DFT results

At the r2SCAN, for the best-conducting or the mean polarisation level, SrPtO3 in Pm-3m (remark: above a zero of ε1 at 2.34 eV that is too damped to count) shows an energy of the lowest-lying plasmon mode for the most conducting or the mean polarization of 10.58 eV.